Simulation summary

r2SCAN meta-GGA predicts that AgO8Se2Y (R-3) has a density of states effective mass for electrons of 0.49 m0, an effective density of states for electrons at T = 300 K of 8.7e+18 per cm³, a splitting between the lowest and second-lowest conduction bands of 2.14 eV, a valence-band hole effective mass of 5.5 m0, a density-of-states mass md* for holes of 13 m0 and an effective density of states in the valence band at 300 K of 1.2e+21 per cm³.